Li4Rh2HgSi in R3m by optB88-vdW → unit cell volume (hexagonal axes, 24 atoms) 337.8 Å³, volume per atom 14.07 Å³
Al2Mg2Se4S in P-3m1 by rev-vdW-DF2 → unit cell volume (9 atoms) 204.5 Å³
rock-salt calcium telluride by PET-OMAD-S (machine-learned potential) → unit cell volume (8 atoms) 249.0 Å³
BiSbS3 in P3m1 by rev-vdW-DF2 → unit cell volume (Z = 1) 128.6 Å³
Na2LiPO4 in Pc by r²SCAN → unit cell volume 190.2 Å³, number of formula units Z 2
CsCl-type ruthenium aluminide by GGA-PBEsol → conventional cell volume 26.37 Å³, number of atoms in the cell 2
Zn2PdNi2Ca in P-3m1 by GGA-PBEsol → cell volume (Z = 1) 93.48 Å³
Mg5La6Sb in Cmmm by r²SCAN → cell volume V (24 atoms) 749.5 Å³
HgBe3S2Se2 in P3m1 by WC → unit cell volume 145.1 Å³, number of formula units Z 1
LuIrPtIn in F-43m by r²SCAN → unit cell volume (16 atoms) 289.1 Å³
Bi7InV24O72 in C2 by r²SCAN → conventional cell volume (208 atoms) 3151 Å³
C6H24F2N12O10P2 in P1 by r2SCAN+rVV10 → unit cell volume 492.2 Å³, number of atoms in the cell 56
ZrNi4Pd in F-43m by GGA-PBEsol → unit-cell volume (Z = 4) 300.6 Å³, volume per atom 12.52 Å³
Sc2CO in P-6m2 by GGA-PBE → volume of the conventional unit cell 56.53 Å³, number of atoms in the cell 4
L21 SnCo2Hf by vdW-DF-cx → volume of the conventional unit cell 239.5 Å³, number of formula units Z 4, volume per atom 14.97 Å³
Al16Rh3 in Ccce by r²SCAN → unit cell volume 1249 Å³, number of formula units Z 4, volume per atom 16.44 Å³
hexagonal antiperovskite Ba3BiN by SevenNet-0 (machine-learned potential) → conventional cell volume (10 atoms) 356.6 Å³
PtMoW2 in R-3m by r²SCAN → volume of the unit cell (hexagonal axes) 189.4 Å³, number of atoms in the cell 12, volume per atom 15.79 Å³
CuAu-ordered In0.5Ga0.5P by PET-MAD-S 1.6 (machine-learned potential) → conventional cell volume (4 atoms) 91.47 Å³, volume per atom 22.87 Å³
InCa2SbN4 in Pmn2_1 by r²SCAN → volume of the conventional unit cell (Z = 2) 265.3 Å³, volume per atom 16.58 Å³
hcp silver in P6_3/mmc by r²SCAN → cell volume 34.76 Å³, number of atoms in the cell 2
stannite copper zinc germanium sulfide in I-42m by HSE06 → cell volume V (16 atoms) 302.3 Å³, volume per atom 18.89 Å³
zinc-blende cadmium sulfide by r2SCAN+rVV10 → cell volume V (8 atoms) 200.2 Å³, volume per atom 25.03 Å³
NiCo7Ti4 in P2/m by CHGNet 0.3.0 (machine-learned potential) → unit cell volume 146.7 Å³, number of atoms in the cell 12
GaFeCo2 in P4/mmm by TM → unit cell volume (Z = 1) 45.33 Å³
KSr2Nb3Ru8Sn5 in P4/mmm by r2SCAN+rVV10 → unit cell volume 413.1 Å³, number of formula units Z 1
GaSc5N6 in P4/mmm by PET-OMat-S+D3(BJ) (machine-learned potential) → volume of the unit cell (12 atoms) 132.1 Å³, volume per atom 11.01 Å³
MoSc3O6 in R-3 by r2SCAN+U → conventional cell volume (hexagonal axes, Z = 6) 723.6 Å³, volume per atom 12.06 Å³
Au2Cr in Fmmm by MS-B86bl → conventional cell volume 195.7 Å³, number of atoms in the cell 12
AsNbO4 in I4_1/a by SevenNet-0 (machine-learned potential) → unit-cell volume 292.4 Å³, number of atoms in the cell 24
CaTeF6 in C2/m by GGA-PBEsol → cell volume (Z = 2) 320.5 Å³
W5Mo in Cmmm by r²SCAN → unit cell volume 190.4 Å³, number of atoms in the cell 12